{"formula": "Sr2Pt4GaSb3", "sg": "P-4m2", "xc": "r²SCAN", "field gradient Vzz (Sr) [×10²¹ V/m²]": -0.93, "field gradient's asymmetry (Sr)": 0.16, "quadrupole coupling size (Sr) [MHz]": 6.89, "highest NQR line (Sr) [MHz]": 1.15, "field gradient Vzz (Ga) [×10²¹ V/m²]": -3.48, "field gradient's asymmetry (Ga)": 0.00}
{"formula": "orthorhombic Ag2O3(010)/cubic InP(110) junction", "xc": "r2SCAN+rVV10 with HSE06 band edges", "valence offset (film less substrate) [eV]": -1.16, "conduction offset (film less substrate) [eV]": -0.84}
{"formula": "Mo4GaSiC2", "sg": "P-6m2", "xc": "r²SCAN", "field gradient Vzz (C) [×10²¹ V/m²]": 0.29, "field gradient's asymmetry (C)": 0.00}
{"formula": "Al2TaC3", "sg": "P-3m1", "case": "-2% biaxial strain in the (10-10) plane", "xc": "MACE-MPA-0 (machine-learned potential)", "lowest optical phonon at the zone centre (negative if imaginary) [cm⁻¹]": 83.59}
{"formula": "TaNiGe", "sg": "P63mc", "xc": "HSE06", "formation energy [eV/atom]": -0.44}
{"formula": "KCu3SSe", "sg": "P3m1", "xc": "PET-OMAD-S (machine-learned potential)", "elastic constant C44 [GPa]": 13.42, "Poisson's ratio (Hill average)": 0.247, "longitudinal speed of sound in a polycrystal [km/s]": 2.824, "transverse speed of sound in a polycrystal [km/s]": 1.637, "elastic Debye temperature [K]": 188.2}
{"formula": "amorphous Ta28.57O71.43", "case": "Se replacing O, mean across sites", "xc": "HSE06", "remark": "this method missed its lab check; a learned potential made the glass; only 1 of 6 sites gave a value", "vertical level above valence band (charge +2 to +1) [eV]": 4.56, "vertical level below conduction band (charge +2 to +1) [eV]": 0.32}
{"formula": "Ga2Se5", "sg": "Pnnm", "xc": "r2SCANh, of the electrons alone, at long wavelengths", "birefringence": 0.830, "refractive index": 2.892}
{"formula": "Ba3Yb2O5Te", "sg": "P4/mmm", "xc": "r²SCAN", "mean Bader charge (Ba) [e]": 1.49, "mean Bader charge (Yb) [e]": 2.04, "mean Bader charge (O) [e]": -1.43, "mean Bader charge (Te) [e]": -1.39}
{"formula": "FeC4O4·2H2O", "sg": "R-3", "xc": "r2SCAN+U+rVV10", "effective density of valence states at 300 K [per cm³]": 4.1e+19, "distance to the next valence band of its spin [eV]": 0.10, "distance to the valence top of the other spin [eV]": 0.08}
{"formula": "Sc4Mn4Si7", "sg": "I4/mmm", "xc": "r²SCAN", "shear modulus [GPa]": 87}
{"formula": "AgCu3O4", "sg": "P42/m", "xc": "r²SCAN", "mean phonon frequency [cm-1]": 311, "Debye temperature of the mean phonon frequency [K]": 597, "widest phonon gap [cm-1]": 30, "zero point energy [meV/atom]": 57.9, "isochoric specific heat at 298 K [J/(g K)]": 0.444}